DFT results

formula, method, interfacial energy γ [J/m2]
ScSi/GaAs(100) metal-semiconductor junction, r2SCAN meta-GGA, 0.159